tetragonal Zr₃Pt₄Sb₄ [I4̄2m, No. 121] | r2SCAN with spin–orbit coupling (remark: The undoped crystal's own electrons and holes change the coefficient by 10 μV/K or more up to 10¹⁸ per cm³ at 900 K, and the second set's often at heavier doping and lower temperature too. Those values hang on the gap, and on giving electrons and holes the same relaxation time. HSE06 gives these bands a gap of 1.31 eV) | intrinsic σ/τ at 600 K: 0.00014 ×10¹⁸ per Ω m s | intrinsic σ/τ at 900 K: 0.010 ×10¹⁸ per Ω m s
rhombohedral Y₂MgZn₁₆ [R3m, No. 160] | r2SCAN meta-GGA | wavelength at the reflectance minimum: 660 nm | R_min at the reflectivity dip: 59 %
Bi25GaO39 [P1], Mg on Ga's site, in the growth that favours it most | r2SCAN with HSE06 band edges (remark: further charges may be stable) | ΔE_f(q = +1) with the Fermi energy at the VBM: 1.27 eV | ΔE_f(q = -1) with the Fermi energy at the VBM: 2.48 eV
rhombohedral BaZn₃V₂O₈(OH)₂ [R3̄m, No. 166], F substituting for O, 18h position, fractional coordinates 0.16, 0.84, 0.56 | r2SCAN with HSE06 band edges (remark: further charges may be stable; By its imaginary polar vibration the perfect crystal would distort at 0 K, and these numbers are for the undistorted form) | trap level E_t − E_v (0/+1): 3.34 eV | donor ionization energy (0/+1): 1.32 eV
cubic CrIr₃ [Pm3̄m, No. 221], Co substituting for Ir, substitution level 1/24 | r2SCAN meta-GGA (remark: doubtful) | average DOS within approximately ±0.4 eV of the Fermi level: 0.707 states/eV per atom | DOS spin polarization near E_F: 33.58 % | total spin magnetic moment of the cell: 10.69 μB | maximum local spin moment: 2.430 μB
Ba2RhOF6 [Cc] | r2SCAN meta-GGA | bulk modulus B: 66 GPa
IrNiCu [I4mm], at 7.5 GPa | PET-OMat-S (machine-learned potential) | softest optical mode frequency at q = 0 (negative if unstable): 145.6 cm-1
monoclinic SrPt₂As₂ [P2₁/c, No. 14] | r2SCAN meta-GGA | elastic stiffness C11: 160 GPa | elastic stiffness C12: 78.2 GPa | elastic stiffness C13: 87.5 GPa | elastic stiffness C22: 126 GPa | elastic stiffness C23: 90.5 GPa | elastic stiffness C33: 148 GPa
tetragonal CeSb [P4/mmm, No. 123] | r2SCAN+rVV10 | computed electronic band gap E_g with SOC included: 0.00 eV [experiment: CeSb (Fm-3m): band gap = 0 eV (a metal, no gap)]
orthorhombic TiNi₅ [Cmmm, No. 65], under uniaxial strain of -1% in the [001] direction | r2SCAN meta-GGA | average volume per atom: 11.0 A^3/atom
rhombohedral SrPdSb₂O₆ [R3, No. 146] | MACE-MPA-0 (machine-learned potential) (remark: without LO-TO splitting) | highest-frequency Γ mode without LO–TO splitting: 633 cm-1
cubic AlSb [F4̄3m, No. 216] | r2SCAN and r2SCAN+rVV10 | maximum polar-mode LO frequency ω_LO: 337 cm-1 [experiment: zone-centre LO phonon = 345 cm⁻¹ (zincblende, 298 K)]